DFT results

* Pa2Ru6P in Fm-3m: r²SCAN mean Bader basin volume (Pa) 18.2 Å³, mean Bader basin volume (Ru) 16.4 Å³, mean Bader basin volume (P) 10.9 Å³
* R-3m MoB₂(10-14) covered by Cmcm ScSi(001), lattice match 4: r²SCAN+rVV10 work of separation 2.52 J/m², shortest distance across 2.05 Å, contact potential -1.14 eV
* Ca2CrZrO6 in P21/c: r²SCAN+U shifted to the HSE06 gap calculated onset above band gap 0.24 eV, onset of direct absorption at 10 per μm 2.65 eV, direct absorption at 589 nm 0.00 per μm, efficiency of an ideal solar cell 0.5 μm thick by direct absorption 9.6 %
* orthorhombic Hf₂TiN₃ in Immm, orthorhombic: PBEsol lowest optical phonon at the zone centre (negative if imaginary) 136.4 cm⁻¹
* monoclinic C₄H₄N₈O₂ in P2₁/c, monoclinic: r²SCAN+rVV10 calculated least direct gap 2.49 eV
* orthorhombic GaAl₃Sb₃As in Pmn2₁, orthorhombic, interstitial hydrogen atom (Hᵢ): the study of a defect (r²SCAN+rVV10, against HSE06's band edges) defect's formation energy in mid-gap, under the growth that favours it 1.51 eV
* orthorhombic LaMg₂Bi₂ in Cmcm, orthorhombic: r²SCAN+rVV10 nearest neighbours (Mg–Bi) 3.07 Å, nearest neighbours (Bi–Bi) 3.19 Å, nearest neighbours (La–Bi) 3.38 Å
* triclinic C₁₈H₁₈BNO in P-1, triclinic: r²SCAN+rVV10 mean Bader basin volume (C) 10.4 Å³, mean Bader basin volume (H) 6.7 Å³, mean Bader basin volume (B) 2.3 Å³, mean Bader basin volume (O) 14.5 Å³, mean Bader basin volume (N) 11.9 Å³
* Ti2VSSe5 in P3m1, +4.5% shear strain between [11-20] and [1-100]: rev-vdW-DF2 mean distance to the nearest neighbour 2.486 Å, shortest distance from S to its first shell of neighbours 2.356 Å, longest distance from S to its first shell of neighbours 2.392 Å
* Bi2AlS4Br in C2/m: r²SCAN shifted to the HSE06 gap + spin-orbit coupling refractive index at 589 nm (at 5° from c) 3.25, refractive index at 589 nm (nearly perpendicular to the bc plane) 3.59, refractive index at 589 nm (along b) 3.66
* monoclinic CaPTe₃ in P2₁/c, monoclinic: HSE06 calculated band gap 1.77 eV
* tetragonal Ni₄Rh₃Cu in I4/mmm, tetragonal: r²SCAN field gradient Vzz (Ni) 2.19 ×10²¹ V/m², field gradient's asymmetry (Ni) 0.70, quadrupole coupling size (Ni) 8.57 MHz, highest NQR line (Ni) 4.62 MHz, field gradient Vzz (Cu) 1.36 ×10²¹ V/m², field gradient's asymmetry (Cu) 0.00
* rhombohedral ZnGeF₆ in R-3, rhombohedral: r²SCAN electrons per atom (filled shells, Zn 3d) 10, band centre from the valence band top (filled shells, Zn 3d) -2.14 eV, electrons per atom (filled shells, Ge 4s) 0.5, band centre from the valence band top (filled shells, Ge 4s) -7.25 eV, electrons per atom (filled shells, Ge 4p) 0.7, band centre from the valence band top (filled shells, Ge 4p) -4.22 eV
* In3Al2GaN5As in Cm, -0.5% uniaxial strain along [010]: r²SCAN volume 14.7 Å³/atom
* BiSb3S6 in Pm: SCAN+rVV10 formation energy -0.30 eV/atom
* monoclinic Ag₂CdSiSSe₃ in Cm, monoclinic, +2% biaxial strain in (001), no Poisson relaxation: SevenNet-0 (machine-learned potential) lowest optical phonon at the zone centre (negative if imaginary) 33.84 cm⁻¹
* In12Ga4Rh2O15 in Pmn21: r²SCAN shifted to the HSE06 gap calculated onset above band gap 0.21 eV, onset of direct absorption at 10 per μm 2.71 eV, direct absorption at 589 nm 0.00 per μm, efficiency of an ideal solar cell 0.5 μm thick by direct absorption 10.2 %
* monoclinic Li₃SbO₄ in P2/c, monoclinic, lithium on the antimony site (Li_Sb): DD-RSH-CAM transition level above valence band (+1/0) 1.85 eV, transition level below conduction band (+1/0) 5.21 eV, transition level above valence band (0/-1) 2.99 eV, transition level below conduction band (0/-1) 4.07 eV, transition level above valence band (-1/-2) 3.98 eV, transition level below conduction band (-1/-2) 3.08 eV
* orthorhombic SrCuScTe₃ in Cmcm, orthorhombic: r²SCAN+rVV10 formation energy -1.31 eV/atom
* chalcopyrite CuAlS₂: SCAN isotropic shear modulus 39.2 GPa, isotropic Young's modulus 103 GPa, isotropic Poisson's ratio 0.309, elastic constant C11 120 GPa, elastic constant C12 70.5 GPa, elastic constant C13 74.8 GPa
* monoclinic Sr₃Ga₂P₄ in C2/c, monoclinic: r²SCAN density 3.89 g/cm³, energy above competing phases -14 meV/atom, cohesive energy 3.79 eV/atom; vs lab value: density = 3.931 g/cm³ (monoclinic, single crystal, 200 K, X-ray density)
* orthorhombic IrCu₅Al₆ in Immm, orthorhombic: r²SCAN width of hyperbolic range 0.00 eV, mean interband ε2 from 800 to 2500 nm 36
* hexagonal SrZnOTe in P6₃mc, hexagonal: HSE06 calculated band gap 2.89 eV
* TaW4V4 in I4/mmm: SevenNet-0 (machine-learned potential) lowest optical phonon at the zone centre (negative if imaginary) 67.14 cm⁻¹
* La5Cu2In in I4/mcm: r²SCAN Curie Weiss temperature 30 K
* a-HfO₁.₂₂N₀.₅₂/4H-SiC: r²SCAN (remark: a learned potential made the glass) insulator density 9.632 g/cm³, insulator's optical permittivity 5.165
* tetragonal Na₂MgSnS₄ in I-42m, tetragonal: TASK (remark: doubtful) hole mass (harmonic mean over directions) 0.845 m_e
* orthorhombic TiNbWRu in Pmmm, orthorhombic: rev-vdW-DF2 formation energy -0.27 eV/atom
* MgTe2O5 in Pbcn: r²SCAN energy above hull 10 meV/atom, cohesive energy 4.16 eV/atom, density 5.11 g/cm³, formation energy with spin-orbit coupling -1.589 eV/atom
* CsK2RhO4 in I-42m: r²SCAN field gradient Vzz (Cs) -4.99 ×10²¹ V/m², field gradient's asymmetry (Cs) 0.00, quadrupole coupling size (Cs) 0.414 MHz, highest NQR line (Cs) 0.089 MHz, field gradient Vzz (K) 3.92 ×10²¹ V/m², field gradient's asymmetry (K) 0.00
* tetragonal Ta₂NbAu in P4/mmm, tetragonal: r²SCAN (remark: without LO-TO splitting) highest zone-center phonon frequency 232 cm-1
* Li3Sr8Cu2Si4I2Cl3 in R-3m, (0001) surface: r²SCAN+rVV10 surface energy 0.29 J/m2